Formula	Space group	Theory	Result
tetragonal double perovskite AgAuCl6Cs2	-	r²SCAN+rVV10	vibrational free energy (50 K) 21 meV/atom; vibrational free energy (100 K) 14 meV/atom; vibrational free energy (200 K) -16 meV/atom; vibrational free energy (298 K) -56 meV/atom; vibrational free energy (600 K) -224 meV/atom; vibrational free energy (1000 K) -506 meV/atom
BaBi2Mn2	P-3m1	r²SCAN	formation energy -0.50 eV per atom